Calculated properties

calcium magnesium hydride CaMg<sub>2</sub>H<sub>6</sub> (P4/mmm)
functional: DD-RSH-CAM
calculated smallest direct gap: 4.608 eV

La<sub>6</sub>InGe<sub>2</sub>S<sub>14</sub> (P3)
functional: r²SCAN
ħω_p: 0.77 eV
rms Fermi velocity ⟨v_F²⟩^(1/2): 1.87 ×10⁵ m/s
ρλ: 160 ×10⁻¹⁶ Ω m²
smallest intraband plasma frequency: 0.44 eV
maximum plasma frequency: 1.18 eV
ρλ product along the best axis: 67.4 ×10⁻¹⁶ Ω m²

TiMn<sub>2</sub>Fe intermetallic (F-43m)
functional: r²SCAN
ε″ (interband, 3 eV): 16
ε″ (interband, 5 eV): 8.3

chalcopyrite GaAlN<sub>2</sub>, substitutional Si on the Ga site (SiGa)
functional: r²SCAN with HSE06 band edges
(+/0) level relative to the valence band maximum: 4.18 eV
(+/0) level's depth below the conduction band minimum: 0.05 eV

Bi<sub>2</sub>Ir<sub>2</sub>O<sub>7</sub>(100) (Fd-3m) grown on Cu(110) (Fm-3m), lattice match 3
functional: r²SCAN+rVV10
work of separation W<sub>sep</sub>: 1.87 J m⁻²
shortest interfacial contact distance: 1.86 Å
contact potential difference Φ(Bi<sub>2</sub>Ir<sub>2</sub>O<sub>7</sub>) − Φ(Cu): -0.143 eV

copper vanadium selenide (P-43m)
functional: r²SCAN
static dielectric constant: 8

cadmium mercury phosphide CdHgP<sub>4</sub> (F222)
functional: PET-OMAD-S (machine-learned potential)
G<sub>Hill</sub>: 24.09 GPa
Hill Young's modulus E<sub>H</sub>: 62.18 GPa
maximum zone-centre vibrational frequency of the computational cell: 450.5 cm-1
Poisson's ratio (Hill): 0.290
v<sub>L</sub> (polycrystal): 3.839 km s⁻¹
v<sub>t</sub> (polycrystal): 2.086 km s⁻¹

NiAgIn<sub>4</sub> intermetallic (P4/mmm), external pressure of 6 GPa
functional: HISS
minimum optical phonon frequency ω<sub>min</sub> at the Γ point (imaginary modes negative): 86.15 cm-1

Cs(BF4)2 (C2/m)
functional: r²SCAN shifted to the HSE06 gap
static index of refraction (electronic only): 1.50
optical permittivity ε<sub>opt</sub>: 2.25
index of refraction n for 589 nm light: 1.63
Δn(λ → ∞): 0.440
double refraction for 589 nm light: 0.740
E<sub>onset</sub> (direct absorption, α = 1/μm): 2.74 eV

BaIrGeO6 (P312)
functional: mBEEF
remark: not the ground state
volume per atom: 15 Å3/atom

Ta<sub>3</sub>SBr<sub>7</sub> (Cm), +3% [010] uniaxial strain
functional: rev-vdW-DF2
volume per atom: 25 Å3/atom

vertical PtSeS/PdSe<sub>2</sub> heterostructure of monolayers
functional: HSE06 with r²SCAN's spin-orbit shift
calculated band gap of PdSe<sub>2</sub>: 2.252 eV
calculated band gap of PtSeS: 2.111 eV

magnesium zinc zirconium oxide MgZnZr<sub>6</sub>O<sub>2</sub> (Fm-3m)
functional: HSE12
remark: doubtful: the cell and its end members may not have kept one structure
formation energy referenced to the Pm-3m phases of MgZr<sub>3</sub>O and ZnZr<sub>3</sub>O: 6.410 meV atom⁻¹

barium tin oxide Ba<sub>3</sub>SnO (Imma), negative charge carriers (e⁻)
functional: r²SCAN + spin-orbit coupling
remark: The undoped crystal's own electrons and holes change the coefficient by 10 μV/K or more up to 10¹⁹ per cm³ at 300 K, up to 10²⁰ at 600 K and up to 10²⁰ at 900 K, and the second set's often at heavier doping and lower temperature too. Those values, of which some even have their sign reversed, hang on the gap, and on giving electrons and holes the same relaxation time. r2SCAN can close a real gap
S (300 K, doping 1e+18 cm⁻³): -13 μV/K
S (300 K, doping 1e+19 cm⁻³): -90 μV/K
S (300 K, doping 1e+20 cm⁻³): -70 μV/K
S (300 K, doping 1e+21 cm⁻³): -42 μV/K

2H-YCuO<sub>2</sub>, +2.4% biaxial strain parallel to (10-10)
functional: DFT-LDA
CBM effective mass: 0.65 m_0

C<sub>18</sub>H<sub>30</sub>CdN<sub>4</sub>O<sub>6</sub>S<sub>2</sub> (P-1)
functional: HSE
calculated min. direct gap: 3.93 eV
bandgap calculated with spin–orbit coupling (SOC): 3.91 eV

calcium indium niobium oxide Ca<sub>2</sub>InNbO<sub>6</sub> (P2<sub>1</sub>/c)
functional: r²SCAN shifted to the HSE06 gap
static index of refraction (electronic only): 2.04
optical permittivity ε<sub>opt</sub>: 4.15
index of refraction n for 589 nm light: 2.09
Δn(λ → ∞): 0.020
double refraction for 589 nm light: 0.023
reciprocal dispersive power: 31

Ca<sub>3</sub>BN<sub>3</sub> (P4/mmm)
functional: diffusion Monte Carlo on cohesion (with LDA's fixed nodes, against r²SCAN)
cohesive energy correction ΔE<sub>coh</sub> from diffusion quantum Monte Carlo: -0.21 eV atom⁻¹

YTeBr (Pmmn)
functional: HSE06+D3
calculated smallest direct gap: 2.189 eV

Co<sub>8</sub>Ga intermetallic (I4/mmm)
functional: r²SCAN
ħω_p: 5.46 eV
rms Fermi velocity ⟨v_F²⟩^(1/2): 4.74 ×10⁵ m/s
ρλ: 10.3 ×10⁻¹⁶ Ω m²
smallest intraband plasma frequency: 5.02 eV
maximum plasma frequency: 6.25 eV
ρλ product along the best axis: 6.57 ×10⁻¹⁶ Ω m²

HgGa<sub>4</sub>Sb<sub>4</sub>Te (R3m), (11-20)-oriented surface
functional: the study of adsorption in HSE06+D4 (starting from r²SCAN's structures)
oxygen adsorption energy E<sub>ads</sub> at the HSE06-D4 level: 0.80 eV
sulfur adsorption energy E<sub>ads</sub> at the HSE06-D4 level: -0.40 eV
ΔE_O* − ΔE_S* at the HSE06-D4 level: 1.206 eV

Ca<sub>6</sub>MgAg<sub>5</sub> intermetallic (P2/m)
functional: r²SCAN
average Bader charge of Ca: 1.31 e
average Bader charge of Mg: -0.30 e
average Bader charge of Ag: -1.51 e

cobalt platinum germanide CoPt<sub>3</sub>Ge<sub>4</sub> (Pm)
functional: r²SCAN
remark: metallic, and in good metals electrons carry most of the heat
B/G: 2.12
longitudinal sound velocity: 4.47 km s⁻¹
S-wave velocity V<sub>S</sub>: 2.40 km s⁻¹
average speed of sound: 2.68 km s⁻¹
Θ<sub>D</sub>: 320 K
minimum lattice contribution to the thermal conductivity: 0.83 W m-1 K-1

TaFePt<sub>6</sub> intermetallic (P4/mmm)
functional: r²SCAN
volume per atom: 15 Å3/atom

ZrPd<sub>6</sub>Au<sub>5</sub> intermetallic (Cmmm)
functional: r²SCAN
Zr-site V<sub>zz</sub>: -1.43 ×10²¹ V/m²
Zr quadrupolar coupling constant C<sub>Q</sub> (absolute value): 6.09 MHz
highest Zr NQR frequency: 1.82 MHz

Bi4SiSe7 (P-3m1), electrons
functional: HSE06 + spin-orbit coupling
S (900 K, doping 1e+18 cm⁻³): -126 μV/K
S (900 K, doping 1e+19 cm⁻³): -147 μV/K
S (900 K, doping 1e+20 cm⁻³): -121 μV/K

NaBa<sub>3</sub>Sm<sub>3</sub>Si<sub>6</sub>O<sub>20</sub> (Ama2)
functional: r²SCAN
remark: 4f levels left out
switching energy barrier ΔE (upper limit): 164 meV atom⁻¹
upper limit on the depth of the polar energy well: 164 meV atom⁻¹
upper bound on the theoretical polarization switching field: 853 MV/cm
energy of the nonpolar reference structure relative to the polar phase: 164 meV atom⁻¹

Mg2Al4Si5O18 (Cccm), Sm on Mg's site
functional: r²SCAN with HSE06 band edges
zero-phonon transition energy for hole capture by the q = 0 defect: 5.56 eV
reorganisation energy λ for hole capture by a centre of charge 0: 0.91 eV
average phonon energy for hole capture in charge state 0: 81 meV
peak photon energy emitted if hole capture by the 0 charge state is radiative: 4.66 eV
FWHM at 300 K of the luminescence from hole capture by a centre of charge 0: 0.67 eV

Fe<sub>2</sub>Ti<sub>3</sub>W(PO<sub>4</sub>)<sub>6</sub> (P1)
functional: r²SCAN+U
elastic stiffness constant C<sub>24</sub>: -0.1 GPa
elastic stiffness constant C<sub>25</sub>: -4.0 GPa
elastic stiffness constant C<sub>26</sub>: -20.4 GPa
elastic stiffness constant C<sub>34</sub>: -15.1 GPa
elastic stiffness constant C<sub>35</sub>: -10.4 GPa
elastic stiffness constant C<sub>36</sub>: -8.7 GPa

lanthanum nickel platinum boride La<sub>2</sub>NiPt<sub>6</sub>B (R-3m)
functional: r²SCAN
remark: metallic, and in good metals electrons carry most of the heat
B/G: 3.13
longitudinal sound velocity: 4.00 km s⁻¹
S-wave velocity V<sub>S</sub>: 1.89 km s⁻¹
average speed of sound: 2.13 km s⁻¹
Θ<sub>D</sub>: 241 K
minimum lattice contribution to the thermal conductivity: 0.63 W m-1 K-1

SrAu2S4 (I41/a)
functional: HSE
calculated band gap: 1.6 eV

SbP5 (P21/m)
functional: HSE
bandgap calculated with spin–orbit coupling (SOC): 0.00 eV